DFT results

Within r2SCAN+SOC, SnSiSe₄ in P4̄2c, No. 112 (remark: The undoped crystal's own electrons and holes change the coefficient by 10 μV/K or more up to 10¹⁸ per cm³ at 600 K and up to 10¹⁹ at 900 K, and the second set's often at heavier doping and lower temperature too. Those values, of which some even have their sign reversed, hang on the gap, and on giving electrons and holes the same relaxation time. r2SCAN usually makes a gap too narrow. HSE06 gives these bands a gap of 1.22 eV) is found to have an undoped Seebeck coefficient at 600 K of -504 μV K⁻¹ and an undoped Seebeck coefficient at 900 K of -361 μV K⁻¹.

Within r2SCAN+SOC, α-PbO₂ in Pbcn, No. 60 (remark: The undoped crystal's own electrons and holes change the coefficient by 10 μV/K or more up to 10²¹ per cm³ at 300 K, up to 10²¹ at 600 K and up to 10²¹ at 900 K, and the second set's often at heavier doping and lower temperature too. Those values, of which some even have their sign reversed, hang on the overlap, and on giving electrons and holes the same relaxation time. r2SCAN can close a real gap) is found to have an undoped Seebeck coefficient at room temperature of -53 μV K⁻¹, an undoped Seebeck coefficient at 600 K of -59 μV K⁻¹ and an undoped Seebeck coefficient at 900 K of -64 μV K⁻¹.

HgCdTe₂ in Cm, No. 8 was studied in HSE06+SOC, where its intrinsic S(300 K) along the σ_max axis equals -687 μV K⁻¹, its intrinsic S(600 K) along the σ_max axis equals -338 μV K⁻¹, its intrinsic S(900 K) along the σ_max axis equals -226 μV K⁻¹, its Seebeck coefficient S of the undoped material at room temperature along the axis of second-highest conductivity equals -606 μV K⁻¹, its Seebeck coefficient S of the undoped material at 600 K along the axis of second-highest conductivity equals -310 μV K⁻¹ and its Seebeck coefficient S of the undoped material at 900 K along the axis of second-highest conductivity equals -208 μV K⁻¹.

Ag₂HgGeTe₂S₂ in C2, No. 5 was studied in HSE06+SOC, where its undoped Seebeck coefficient at 600 K equals -423 μV K⁻¹ and its undoped Seebeck coefficient at 900 K equals -300 μV K⁻¹.

Within r2SCAN+SOC, NaPd₃Si₂ in Imm2, No. 44 (remark: The undoped crystal's own electrons and holes change the coefficient by 10 μV/K or more up to 10²¹ per cm³ at 300 K, up to 10²¹ at 600 K and up to 10²¹ at 900 K, and the second set's often at heavier doping and lower temperature too. Those values, of which some even have their sign reversed, hang on the overlap, and on giving electrons and holes the same relaxation time. HSE06 gives these bands no gap) is found to have an undoped Seebeck coefficient at room temperature of -9 μV K⁻¹, an undoped Seebeck coefficient at 600 K of -14 μV K⁻¹ and an undoped Seebeck coefficient at 900 K of -18 μV K⁻¹.

Within r2SCAN+SOC, NaCl-type TbSb (remark: The undoped crystal's own electrons and holes change the coefficient by 10 μV/K or more up to 10²¹ per cm³ at 300 K, up to 10²¹ at 600 K and up to 10²¹ at 900 K, and the second set's often at heavier doping and lower temperature too. Those values, of which some even have their sign reversed, hang on the overlap, and on giving electrons and holes the same relaxation time. r2SCAN can close a real gap. In the DFT code and without spin-orbit coupling, HSE06 gives these bands no gap) is found to have an undoped Seebeck coefficient at room temperature of -7 μV K⁻¹, an undoped Seebeck coefficient at 600 K of -13 μV K⁻¹ and an undoped Seebeck coefficient at 900 K of -18 μV K⁻¹.

Cu₂SiSeS₂ in Imm2, No. 44 was studied in r2SCAN+SOC (remark: The undoped crystal's own electrons and holes change the coefficient by 10 μV/K or more up to 10¹⁹ per cm³ at 600 K and up to 10²⁰ at 900 K, and the second set's often at heavier doping and lower temperature too. Those values, of which some even have their sign reversed, hang on the gap, and on giving electrons and holes the same relaxation time. r2SCAN usually makes a gap too narrow. HSE06 gives these bands a gap of 1.26 eV), where its S_c (undoped, 300 K) equals 167 μV K⁻¹, its S_c (undoped, 600 K) equals 162 μV K⁻¹ and its S_c (undoped, 900 K) equals 140 μV K⁻¹.

Within HSE06+SOC, CdGaON in Pca2₁, No. 29 is found to have an undoped Seebeck coefficient at 900 K of -693 μV K⁻¹.

Within HSE06+SOC, LuHCl in R3̄m, No. 166 is found to have an undoped Seebeck coefficient at room temperature of -21 μV K⁻¹, an undoped Seebeck coefficient at 600 K of -29 μV K⁻¹ and an undoped Seebeck coefficient at 900 K of -32 μV K⁻¹.

Within HSE06+SOC, TeSeO in P2₁/m, No. 11 is found to have an intrinsic S(900 K) along the σ_max axis of -891 μV K⁻¹, a Seebeck coefficient S of the undoped material at 900 K along the axis of second-highest conductivity of -394 μV K⁻¹ and a thermopower S at 900 K (undoped, direction of third-highest electrical conductivity) of 578 μV K⁻¹.

Within r2SCAN+SOC, Ca₄BiNTe in Cmcm, No. 63 (remark: The undoped crystal's own electrons and holes change the coefficient by 10 μV/K or more up to 10¹⁸ per cm³ at 900 K, and the second set's often at heavier doping and lower temperature too. Those values hang on the gap, and on giving electrons and holes the same relaxation time. r2SCAN usually makes a gap too narrow. HSE06 gives these bands a gap of 0.87 eV) is found to have a S_c (undoped, 300 K) of -57 μV K⁻¹, a S_c (undoped, 600 K) of -82 μV K⁻¹ and a S_c (undoped, 900 K) of -75 μV K⁻¹.

Within r2SCAN+SOC, AgP3Se6 in C2 (remark: The undoped crystal's own electrons and holes change the coefficient by 10 μV/K or more up to 10¹⁸ per cm³ at 900 K, and the second set's often at heavier doping and lower temperature too. Those values hang on the gap, and on giving electrons and holes the same relaxation time. r2SCAN usually makes a gap too narrow. HSE06 gives these bands a gap of 1.38 eV) is found to have an intrinsic S(600 K) along the σ_max axis of 110 μV K⁻¹, an intrinsic S(900 K) along the σ_max axis of 33 μV K⁻¹, a Seebeck coefficient S of the undoped material at 600 K along the axis of second-highest conductivity of -126 μV K⁻¹, a Seebeck coefficient S of the undoped material at 900 K along the axis of second-highest conductivity of -27 μV K⁻¹, a thermopower S at 600 K (undoped, direction of third-highest electrical conductivity) of -82 μV K⁻¹ and a thermopower S at 900 K (undoped, direction of third-highest electrical conductivity) of -72 μV K⁻¹.